Computed values

Calculations on Sn2OS [#129] with optB86b-vdW yield a unit cell volume of 176.9 Å³, a number of formula units Z of 2 and a volume per atom of 22.11 Å³.
With PBE, we obtain for CoFe2Ru [#123] a cell volume V (4 atoms) of 49.43 Å³.